InIr2Hf [I4/mmm, #139]
functional: LDA
cell volume V: 130.4 Å³
number of formula units Z: 2
volume per atom: 16.30 Å³

TaNb [Cmmm, #65]
functional: HSE06
cell volume V (4 atoms): 71.80 Å³
volume per atom: 17.95 Å³

AlGa3BSb5 [Imm2, #44]
functional: PET-MAD-S 1.6 (machine-learned potential)
cell volume V: 532.3 Å³
number of formula units Z: 2

LiLaO2 [P21/c]
functional: r2SCAN
cell volume V (16 atoms): 209.4 Å³

Hg2Mg2S2SeTe [Cm, #8]
functional: PBEsol
cell volume V: 432.6 Å³
number of formula units Z: 2

cubic Rb2TiF6 [Fm-3m]
functional: r2SCAN+rVV10
cell volume V: 604.1 Å³
number of atoms in the cell: 36
volume per atom: 16.78 Å³

EuCsTe2 [P6_3/mmc, #194]
functional: PET-OMat-S (machine-learned potential)
cell volume V: 344.4 Å³
number of atoms in the cell: 8
volume per atom: 43.05 Å³

rock-salt scandium phosphide
functional: MS2
cell volume V (Z = 4): 150.5 Å³

AlCu4Sc [F-43m, #216]
functional: OFR2
cell volume V (24 atoms): 323.5 Å³
volume per atom: 13.48 Å³

Sc30FeGdTe16Se32 [Pmm2, #25]
functional: r2SCAN+rVV10
cell volume V: 2130 Å³
number of atoms in the cell: 80

Ti2ScKO6 [Amm2, #38]
functional: PBE
cell volume V: 246.3 Å³
number of formula units Z: 2

RuIrO3 [Pm-3m, #221]
functional: MACE-MPA-0 (machine-learned potential)
cell volume V (Z = 1): 57.61 Å³
volume per atom: 11.52 Å³

VAgCl5 [C2/c, #15]
functional: r2SCAN+U+rVV10
cell volume V: 810.9 Å³
number of atoms in the cell: 28

Pb4GeSe3Te2 [R-3m, #166]
functional: GFN1-xTB (tight binding)
cell volume V (hexagonal axes): 780.7 Å³
number of formula units Z: 3

Rb3Au2TlBi2 [Pm]
functional: r2SCAN+rVV10
cell volume V: 286.2 Å³
number of formula units Z: 1
volume per atom: 35.78 Å³

BaCa2CuFe2O7 [P4/mmm]
functional: r2SCAN+U
cell volume V (Z = 1): 161.2 Å³